{"formula": "rhombohedral Cu₂Al₃TaS₈", "sg": "R3̄m", "xc": "r2SCAN meta-GGA", "unit cell volume (hexagonal axes) [Å³]": 746.8, "number of atoms in the cell": 42}
{"formula": "rhombohedral NaSn₂(PO₄)₃", "sg": "R3̄", "xc": "r2SCAN meta-GGA", "unit cell volume (hexagonal axes, Z = 6) [Å³]": 1429, "volume per atom [Å³]": 13.23}
{"formula": "ZnNbF6", "sg": "P21/c", "xc": "r2SCAN meta-GGA", "unit cell volume [Å³]": 225.3, "number of formula units Z": 2}
{"formula": "trigonal Fe₂Ga₃", "sg": "P3̄m1", "xc": "GGA-PBEsol", "unit cell volume (Z = 1) [Å³]": 70.30}
{"formula": "monoclinic Sc₂AlN₃", "sg": "Cm", "xc": "GGA-PBEsol", "unit cell volume [Å³]": 292.7, "number of atoms in the cell": 24}
{"formula": "tetragonal V₂AgPd₅", "sg": "I4/mmm", "xc": "vdW-DF2", "remark": "not the ground state", "unit cell volume [Å³]": 266.1, "number of atoms in the cell": 16}
{"formula": "tetragonal Mn₂Au₂Te", "sg": "I4̄m2", "xc": "r2SCAN+rVV10", "unit cell volume [Å³]": 2452, "number of atoms in the cell": 110}
{"formula": "monoclinic Ti₂₄Ta₂O₅₃", "sg": "C2", "xc": "r2SCAN+U", "unit cell volume [Å³]": 1800, "number of atoms in the cell": 158}
{"formula": "trigonal cesium hexachlorocerate(IV)", "sg": "P3̄m1", "xc": "PBEsol+D3(BJ)", "unit cell volume [Å³]": 265.7, "number of formula units Z": 1}
{"formula": "VTi2MoSi8", "sg": "P4/mmm", "xc": "PET-OMat-S (machine-learned potential)", "unit cell volume [Å³]": 165.1, "number of formula units Z": 1}
{"formula": "ZrTi7N8", "sg": "C2/m", "xc": "GFN1-xTB (tight binding)", "unit cell volume [Å³]": 294.5, "number of formula units Z": 2, "volume per atom [Å³]": 9.203}
{"formula": "hexagonal Ac₃As", "sg": "P6̄m2", "xc": "r2SCAN meta-GGA", "unit cell volume (4 atoms) [Å³]": 166.4}
{"formula": "cubic Sc₉Co₃Sn₄", "sg": "Pm3̄m", "xc": "r2SCAN meta-GGA", "unit cell volume (16 atoms) [Å³]": 324.0}
{"formula": "monoclinic ordered PbZr₀.₅Ti₀.₅O₃", "sg": "Cm", "xc": "DFT-LDA", "unit cell volume (20 atoms) [Å³]": 263.7}
{"formula": "hexagonal BaPtGa", "sg": "P6̄m2", "xc": "PET-MAD-S 1.6 (machine-learned potential)", "unit cell volume (Z = 1) [Å³]": 79.94}
{"formula": "pyrite-type lead dioxide", "sg": "Pa3̄", "xc": "GGA-PBEsol", "unit cell volume (Z = 4) [Å³]": 155.6}
{"formula": "monoclinic TiPtS₂Se₂", "sg": "P2/m", "xc": "r2SCAN+D3(BJ)-ATM", "unit cell volume [Å³]": 126.5, "number of formula units Z": 1, "volume per atom [Å³]": 21.08}
{"formula": "orthorhombic TaIr₂Co", "sg": "Amm2", "xc": "GGA-PBEsol", "unit cell volume (16 atoms) [Å³]": 220.5}
{"formula": "defect chalcopyrite mercury gallium selenide", "xc": "GGA-PBEsol", "unit cell volume (14 atoms) [Å³]": 352.8}
{"formula": "orthorhombic Ca₂AuGa", "sg": "Amm2", "xc": "SevenNet-l3i5 (machine-learned potential)", "remark": "doubtful: it relaxed to a cell whose proportions differ from the given one's by over 8%", "unit cell volume [Å³]": 214.2, "number of formula units Z": 2}
{"formula": "rhombohedral Hf₆NO", "sg": "R3̄", "xc": "r2SCAN meta-GGA", "unit cell volume (hexagonal axes, Z = 3) [Å³]": 413.9}
{"formula": "SrAl2Si2", "sg": "P-3m1", "xc": "PET-OMat-S (machine-learned potential)", "unit cell volume [Å³]": 114.4, "number of atoms in the cell": 5}
{"formula": "monoclinic ordered Mg₀.₁₂₅Cd₀.₈₇₅O", "sg": "Pm", "xc": "GGA-PBE", "unit cell volume [Å³]": 265.2, "number of atoms in the cell": 16, "volume per atom [Å³]": 16.58}
{"formula": "La4Ag2O", "sg": "I4/mmm", "xc": "GGA-PBEsol", "unit cell volume (14 atoms) [Å³]": 369.6}
{"formula": "hexagonal Mg₃In₃Sn", "sg": "P6₃/m", "xc": "r2SCAN meta-GGA", "unit cell volume (Z = 2) [Å³]": 339.1}
{"formula": "w-boron nitride", "sg": "P6₃mc", "xc": "revPBE+D3(BJ)", "unit cell volume (Z = 2) [Å³]": 23.27}
{"formula": "tetragonal Sr₂Cu₂ZnO₂Se₂", "sg": "I4/mmm", "xc": "HSE06 hybrid DFT", "unit cell volume (18 atoms) [Å³]": 305.4}
{"formula": "delta-AuSn", "sg": "P6₃/mmc", "xc": "PET-OMat-S (machine-learned potential)", "unit cell volume (4 atoms) [Å³]": 95.45}
{"formula": "orthorhombic titanium disilicide", "sg": "Immm", "xc": "GGA-PBEsol", "unit cell volume [Å³]": 82.85, "number of atoms in the cell": 6}
{"formula": "trigonal Na₂LiRhH₆", "sg": "P3̄m1", "xc": "DFT-LDA", "unit cell volume (10 atoms) [Å³]": 109.4}
{"formula": "Sr2Ag2PtO2Se2", "sg": "I4/mmm", "xc": "HSE06 hybrid DFT", "unit cell volume [Å³]": 344.9, "number of formula units Z": 2}
{"formula": "orthorhombic MgNaN", "sg": "Ama2", "xc": "revTPSS", "unit cell volume [Å³]": 202.8, "number of formula units Z": 4, "volume per atom [Å³]": 16.90}